| formula | symmetry | method | remark | net moment per formula unit [μB] |
|---|---|---|---|---|
| NiCo2Fe | I-4m2 | DFT (r2SCAN) | - | 7.0 |
| NbGe3 | P21/c | DFT (r2SCAN) | - | 0.00 |
| CsTiO2 | Fd-3m | DFT (r2SCAN) | - | 1.0 |
| Y2PbSnGe2 | Pmmn | DFT (r2SCAN) | - | 0.00 |
| GaIr2Ge | Pmn21 | DFT-PBEsol | - | 0.00 |
| Co16Ir4Al3Ti | P-43m | DFT-PBEsol | another spin order may be lower | 25.98 |
| Rb3Mn2NiF9 | P63/mmc | DFT (r2SCAN) | - | 0.00 |
| GaInPd10As2 | P4/mmm | DFT (r2SCAN) | - | 0.00 |
| Ni4Li3O7 | R3 | r2SCAN+U+rVV10 | - | 1.00 |
| PuLi3O4 | I4/mmm | r2SCAN+U | - | 0.00 |
| SnAu4Ag | C2 | DFT (r2SCAN) | - | 0.00 |
| PbSe (lead(II) selenide) | R3m | DFT-PBE | - | 0.00 |
| WGe | P213 | DFT (r2SCAN) | - | 0.00 |
| MnCdSi | P4/nmm | hybrid DFT (HSE06) | - | 0.00 |
| CrCaN2 | R-3m | r2SCAN+rVV10 | the magnetic order is undecided | 2.0 |
| Rh3F4 | Cmmm | DFT (r2SCAN) | - | 0.00 |
| Ag2IrBa8 | C2/m | r2SCAN+rVV10 | - | 0.84 |
| Ag3CoSr4 | R-3m | r2SCAN+rVV10 | not the ground state | 1.49 |
| AlCoNiCu | Pmmm | hybrid DFT (HSE06) | another spin order may be lower | 1.68 |
| 3R-silver chromium dioxide | - | DFT (r2SCAN) | other calculations of this phase find no net moment | 3.0 |
| Co2TeO6 | P21212 | r2SCAN+U | - | 0.00 |
| VCa6S8 | Fm-3m | DFT (r2SCAN) | another spin order may be lower | 1.00 |
| ZnCu4PtPd4 | R3m | HSE06+D3 | - | 0.00 |
| BaO6 (barium ozonide) | Ccce | r2SCAN+rVV10 | - | 0.00 |
| Sn4Ga2Mn6Zr | P6/mmm | DFT (r2SCAN) | - | 0.00 |
| Y2PBr2 | R-3m | r2SCAN+rVV10 | - | 0.00 |
| CuGeSiP3 | Cm | DFT (r2SCAN) | - | 0.00 |
| MgHf3N4 | Pm-3m | DFT-PBEsol | - | 0.00 |
| TiRbF4 | Pmma | r2SCAN+rVV10 | - | 0.00 |
| Ge4S5 | Cmcm | r2SCAN+D4 | - | 0.00 |
| LaLi3Sb2 | P-3m1 | DFT (r2SCAN) | - | 0.00 |
| Al2Co3Fe | P4/mmm | WC | - | 5.05 |